Simulation summary

## orthorhombic CSi5 in C222
Tersoff (force field) results
unit cell volume (24 atoms): 383.9 Å³

## Rh5Pt in Cmmm
DFT-r2SCAN results
unit cell volume: 167.8 Å³
number of atoms in the cell: 12

## MnRh2WO8 in Cmmm
DFT-PBEsol results
unit cell volume: 247.7 Å³
number of formula units Z: 2
volume per atom: 10.32 Å³

## cubic Li4Cl3F in Pm-3m
LAK results
unit cell volume (8 atoms): 118.5 Å³

## monoclinic ScNaV2O7 in C2
DFT-PBEsol results
unit cell volume (22 atoms): 298.5 Å³

## tetragonal WMnPt6 in P4/mmm
DFT-r2SCAN results
unit cell volume (Z = 1): 121.4 Å³
volume per atom: 15.18 Å³

## tetragonal BaYSe2F in P4/mmm
DFT-PBEsol results
unit cell volume (5 atoms): 131.8 Å³

## tetragonal Sr5Ca4 in I4/mmm
DFT-r2SCAN results
unit cell volume: 906.1 Å³
number of formula units Z: 2
volume per atom: 50.34 Å³

## orthorhombic In2Ga2AlAs5 in Imm2
r2SCANh results
unit cell volume: 494.8 Å³
number of formula units Z: 2
volume per atom: 24.74 Å³

## tetragonal Au5Cu4Ge in P4/mmm
PET-OMat-S (machine-learned potential) results
unit cell volume (Z = 1): 156.3 Å³

## monoclinic CdZnCl4 in C2/m
PET-OMAD-S+D3(BJ) (machine-learned potential) results
unit cell volume: 258.7 Å³
number of formula units Z: 2

## trigonal TaSn4S6Se4 in P3m1
rev-vdW-DF2 results
unit cell volume (15 atoms): 352.3 Å³

## rhombohedral Ca2HgO3 in R-3m
SevenNet-0 (machine-learned potential) results
unit cell volume (hexagonal axes): 298.7 Å³
number of atoms in the cell: 18

## orthorhombic Cs2SO4
r2SCAN+D3 results
unit cell volume (Z = 4): 556.4 Å³

## tetragonal Ca4SbTe2Cl in I4/mmm
AM05 results
unit cell volume (16 atoms): 488.4 Å³

## CaTe3 in Aea2
DFT (LDA) results
unit cell volume (16 atoms): 490.3 Å³
volume per atom: 30.65 Å³